Ga2AlAs3 in I-4m2 was studied in GFN1-xTB (tight binding), where its cell volume V equals 278.6 Å³ and its number of atoms in the cell equals 12.
tetragonal Rh6GeSi in P4/mmm was studied in PBE, where its cell volume V equals 111.4 Å³ and its number of formula units Z equals 1.
Within r²SCAN, hexagonal Y5Si3C in P63/mcm is found to have a cell volume V (18 atoms) of 400.3 Å³.
rhombohedral Ca3Lu4O9 in R32 was studied in r2SCAN+D3(BJ)-ATM, where its cell volume V (hexagonal axes) equals 686.0 Å³ and its number of formula units Z equals 3.
Within r²SCAN, TiC in P-6m2 is found to have a cell volume V (2 atoms) of 21.58 Å³.
Within HSEsol, monoclinic Li2AuP in C2/c is found to have a cell volume V of 281.9 Å³, a number of formula units Z of 4 and a volume per atom of 17.62 Å³.
Within r²SCAN, rhombohedral Mn2Co4AlGe in R-3m is found to have a cell volume V (hexagonal axes, 24 atoms) of 273.8 Å³.
monoclinic SnGe2O6 in C2/c was studied in r²SCAN, where its cell volume V equals 480.1 Å³ and its number of formula units Z equals 4.
Within BEEF-vdW, orthorhombic Sc6RuIr4 in Immm is found to have a cell volume V (22 atoms) of 399.5 Å³.
Na9Ga4 in Cmcm was studied in r²SCAN, where its cell volume V equals 1344 Å³ and its number of atoms in the cell equals 52.
tetragonal Sr2BeSi2O7 in P-421m was studied in r²SCAN, where its cell volume V equals 300.2 Å³, its number of atoms in the cell equals 24 and its volume per atom equals 12.51 Å³.
kesterite-type Cu2MgSnS4 was studied in r²SCAN, where its cell volume V (16 atoms) equals 329.6 Å³.
rhombohedral CoAg3 in R-3m was studied in PBE, where its cell volume V (hexagonal axes) equals 194.5 Å³ and its number of formula units Z equals 3.
Within r2SCAN+rVV10, cubic Fr2NaScCl6 in Fm-3m is found to have a cell volume V of 1152 Å³, a number of atoms in the cell of 40 and a volume per atom of 28.81 Å³.
Within HSE06, Cd5S3SeTe in R3m is found to have a cell volume V (hexagonal axes) of 839.4 Å³ and a number of formula units Z of 3.
Within PBE, trigonal CrTiHfN3 in P3m1 is found to have a cell volume V of 60.26 Å³ and a number of formula units Z of 1.